Simulation summary

| compound | space group | system | theory | result | measured |
|---|---|---|---|---|---|
| RuMoN | I-4m2 | - | DFT (PBEsol) | density 10.12 g/cm³; mean distance to the nearest neighbour 2.042 Å; lattice constant a 4.116 Å; lattice constant c 8.174 Å; mean distance from the Ru site to its 3 nearest neighbours 2.091 Å | - |
| CIrLu | P4_2/mmc | - | r²SCAN+rVV10 | density 13.71 g/cm³; energy above competing phases 77 meV/atom; cohesive energy 7.23 eV/atom; states at Fermi level 0.28 per eV per atom | - |
| BaMg2Sn2 | P4/nmm | - | r2SCAN meta-GGA | density 4.81 g/cm³; energy above competing phases 11 meV/atom; cohesive energy 2.96 eV/atom; states at Fermi level 0.22 per eV per atom | - |
| PaPtSi | P3m1 | - | r2SCAN meta-GGA | density 12.88 g/cm³; energy above competing phases -133 meV/atom; cohesive energy 6.63 eV/atom; states at Fermi level 0.87 per eV per atom | - |
| CV2Zn MAX phase | - | - | r2SCAN meta-GGA | density 6.31 g/cm³; energy above competing phases 6 meV/atom; cohesive energy 5.04 eV/atom; states at Fermi level 0.42 per eV per atom | - |
| AlNi2Si | Pmc2_1 | - | r2SCAN meta-GGA | density 5.82 g/cm³; energy above competing phases 135 meV/atom; cohesive energy 4.84 eV/atom; states at Fermi level 0.22 per eV per atom | - |
| LaZnGeH | P4/nmm | - | DFT (PBE) | density 6.63 g/cm³; energy above competing phases -69 meV/atom; cohesive energy 3.47 eV/atom; states at Fermi level 0.086 per eV per atom | - |
| Zr2Si | I4/mcm | - | DFT (PBE) | density 6.00 g/cm³; energy above competing phases -37 meV/atom; cohesive energy 6.44 eV/atom; states at Fermi level 0.52 per eV per atom | density = 6 g/cm³ (C16) |
| perovskite EuO3V | - | - | r2SCAN meta-GGA | density 7.34 g/cm³; energy above competing phases -49 meV/atom; cohesive energy 6.17 eV/atom; states at Fermi level 0.81 per eV per atom | - |
| I4MnO2Y2 | P-4m2 | - | r²SCAN+rVV10 | density 5.14 g/cm³; cohesive energy 4.90 eV/atom | - |
| FeP8Ru | C2 | - | r2SCAN meta-GGA | density 4.40 g/cm³; energy above competing phases 25 meV/atom; cohesive energy 4.22 eV/atom | - |
| filled skutterudite As12BaRu4 | - | - | DFT (PBE) | density 7.41 g/cm³; cohesive energy 4.22 eV/atom; states at Fermi level 0.27 per eV per atom | - |
| BiFe3Li2O8 | R-3m | - | r²SCAN+U | density 5.38 g/cm³ | - |
| M-yttrium orthotantalate | C2/c | - | r2SCAN meta-GGA | density 7.53 g/cm³; energy above competing phases -62 meV/atom; cohesive energy 7.47 eV/atom | YTaO4 (phase not stated): density = 7.5 g/cm³ (Nb-activated phosphor) |
| TaVN | P3m1 | - | r2SCAN meta-GGA | density 11.37 g/cm³; cohesive energy 6.74 eV/atom; states at Fermi level 0.48 per eV per atom | - |
| Cs2NaAlSb2 | Ibam | - | r2SCAN meta-GGA | density 4.13 g/cm³; energy above competing phases -64 meV/atom; cohesive energy 2.49 eV/atom | - |
| BaSi2O5 | Cmc21 | - | DFT (PBE) | density 3.44 g/cm³; cohesive energy 6.18 eV/atom | BaSi2O5 (phase not stated): density = 3.7 g/cm³ (orthorhombic) |
| titanium diphosphide (TiP2) | C2/m | - | r2SCAN meta-GGA | density 3.92 g/cm³; energy above competing phases 179 meV/atom; cohesive energy 4.52 eV/atom; states at Fermi level 0.48 per eV per atom | TiP2 (phase not stated): density = 4.272 g/cm³ (X-ray) |
| CuKNi2S4 | I-4m2 | - | r2SCAN meta-GGA | density 3.80 g/cm³; energy above competing phases 125 meV/atom; cohesive energy 3.76 eV/atom; states at Fermi level 0.70 per eV per atom | - |
| C2CaNNa | Cm | - | DFT (PBEsol) | density 2.50 g/cm³ | - |
| BCuS3Zn | Cc | - | r2SCAN meta-GGA | density 4.13 g/cm³; energy above competing phases 37 meV/atom; cohesive energy 3.99 eV/atom | - |
| B1 lead sulphide | - | +2.4% biaxial strain in the (001) plane | r2SCAN meta-GGA | density 7.149 g/cm³; mean distance to the nearest neighbour 2.969 Å; shortest distance from S to its first shell of neighbours 2.969 Å; longest distance from S to its first shell of neighbours 3.059 Å; strain normal to the (001) plane -0.604 % | unstrained PbS (cubic, Fm-3m): density = 7500 kg/m³, or 7.5 g/cm³ (299 K) |
| caesium tetraiodocadmate (Cs2CdI4) | P2_1/m | - | DFT (PBE) | density 3.87 g/cm³; energy above competing phases -14 meV/atom; cohesive energy 2.26 eV/atom | - |
| TiTaGe2 | P4/mmm | - | DFT (PBEsol) | density 9.025 g/cm³; mean distance to the nearest neighbour 2.578 Å; lattice constant a 3.654 Å; lattice constant c 5.156 Å; mean distance from the Ge site to its 6 nearest neighbours 2.582 Å | - |